First-principles data

Crystal  Symmetry  Case  Functional  Result
orthorhombic InGaS$_2$Se  Cmc2$_1$  [010] axis strained uniaxially by -2.25%  SevenNet-0+D3(BJ) (machine-learned potential)  cell volume per atom 22.9 Å^3/atom
monoclinic C$_2$H$_6$BaN$_8$O$_4$  C2/c  neutral C-site vacancy (V$_\text{C}$), C-rich conditions  r2SCAN+rVV10  change in total magnetic moment 0.0 Bohr magnetons